According to DFT-PBEsol, AgGa2AsS2 (F222) has a cell volume (24 atoms) of 519.0 Å³. According to DFT-r2SCAN, Mo8WTa2 (C2/m) has a cell volume of 352.8 Å³ and a number of formula units Z of 2. According to r2SCAN+U, VAgLi2Cl6 (R3) has a cell volume (hexagonal axes) of 617.4 Å³, a number of formula units Z of 3 and a volume per atom of 20.58 Å³. According to DFT-r2SCAN, PuAgSrS3 (Cmcm) has a cell volume (24 atoms) of 573.8 Å³ and a volume per atom of 23.91 Å³. At the DFT-PBEsol level, NbWCo4 (F-43m) shows a cell volume of 285.6 Å³ and a number of atoms in the cell of 24. According to DFT (LDA), Mn5Si3-type Y5Si3 has a cell volume of 372.0 Å³, a number of atoms in the cell of 16 and a volume per atom of 23.25 Å³. According to RPBE, cubic barium titanate (Pm-3m) has a cell volume of 67.24 Å³ and a number of formula units Z of 1. According to PET-OMat-S+D3(BJ) (machine-learned potential), TaCu3SeS3 (R3m) has a cell volume (hexagonal axes, 24 atoms) of 482.8 Å³ and a volume per atom of 20.11 Å³. According to DFT-r2SCAN, NaCd2AlTe4 (I-42m) has a cell volume (Z = 2) of 555.5 Å³. At the DFT (LDA) level, Zr4PdAu (P4/mmm) shows a cell volume of 116.4 Å³ and a number of atoms in the cell of 6. At the PET-OMAD-S (machine-learned potential) level, MgGe2S2Se (I4/mmm) shows a cell volume (12 atoms) of 233.7 Å³ and a volume per atom of 19.47 Å³. According to DFT-PBE, wurtzite CdO (P63mc) has a cell volume (Z = 2) of 67.31 Å³. At the r2SCAN+rVV10 level, ZrSeTe (C2/m) shows a cell volume (12 atoms) of 342.8 Å³. According to PET-OMAD-S (machine-learned potential), GeSnO3 (Pm-3m) has a cell volume (Z = 1) of 64.43 Å³. According to DFT (LDA), AlIn3Ga2P2Sb4 (C2) has a cell volume of 665.3 Å³ and a number of formula units Z of 2. At the r2SCAN+rVV10 level, CsZn4Sb3 (P4/mmm) shows a cell volume of 217.8 Å³ and a number of formula units Z of 1. According to WC, HfY2MgO6 (R3) has a cell volume (hexagonal axes) of 377.4 Å³, a number of atoms in the cell of 30 and a volume per atom of 12.58 Å³. At the PET-OMat-S (machine-learned potential) level, B4As2BiSb (P-42m) shows a cell volume (8 atoms) of 133.7 Å³. According to DFT-PBEsol, Hf3Ba3As2P4 (P-1) has a cell volume of 290.3 Å³ and a number of atoms in the cell of 12. According to DFT (LDA), tin dioxide (C2/c) has a cell volume of 374.1 Å³, a number of formula units Z of 8 and a volume per atom of 15.59 Å³. According to DFT-PBEsol, SnGaZn2 (Pmma) has a cell volume of 146.9 Å³ and a number of atoms in the cell of 8. At the r2SCAN+U+rVV10 level, NiCsSbCl6 (P312) shows a cell volume (9 atoms) of 289.8 Å³. According to HSE06+D3, C8H8OSe2 (P-1) has a cell volume of 423.0 Å³ and a number of formula units Z of 2. According to DFT-r2SCAN, SnAsTe3 (P2_1/m) has a cell volume (10 atoms) of 322.4 Å³. At the PET-OMAD-S (machine-learned potential) level, TiW3 (Pm-3n) shows a cell volume of 126.8 Å³ and a number of formula units Z of 2. At the DFT-PBEsol level, AlMn3Nb2 (P6_3/mmc) shows a cell volume (12 atoms) of 160.1 Å³. At the revTPSS level, NaSrPd4Si4 (P4/mmm) shows a cell volume (10 atoms) of 174.5 Å³. At the r2SCAN+rVV10 level, NiTiTe4 (P2/m) shows a cell volume of 146.3 Å³ and a number of atoms in the cell of 6. According to DFT-PBE, CuPt-ordered Ga2AsSb (R3m) has a cell volume (hexagonal axes, 12 atoms) of 329.0 Å³. According to SOGGA, GaCu2AuHf4 (R-3m) has a cell volume (hexagonal axes, Z = 3) of 413.5 Å³. At the DFT-r2SCAN level, barium cerate (R-3) shows a cell volume (hexagonal axes, 30 atoms) of 555.6 Å³ and a volume per atom of 18.52 Å³. According to r2SCAN+rVV10, AlIn2RbCs2Se6 (C2) has a cell volume of 3156 Å³ and a number of atoms in the cell of 96.